Calculated properties

crystal; symmetry; theory; result
rhenium carbide (Re2C); P6_3/mmc; r²SCAN; magnetic moment per atom 0.0 μ_B/atom
cobalt vanadium oxide (CoVO3); P-1; r2SCAN+U; "Co-projected ⟨ω_ph⟩ 204 cm⁻¹; V-projected ⟨ω_ph⟩ 313 cm⁻¹; O-projected ⟨ω_ph⟩ 445 cm⁻¹"
α-aluminium fluoride; R-3c; r²SCAN; optical dielectric constant calculated with r2SCAN 1.93
Y3Mg3Au2Al intermetallic; P-62m; r²SCAN; "yttrium 4d density of states at the Fermi energy per eV per yttrium atom 1.12; gold 5d density of states at the Fermi energy per eV per gold atom 0.062; aluminum 3p density of states at the Fermi energy per eV per aluminum atom 0.71"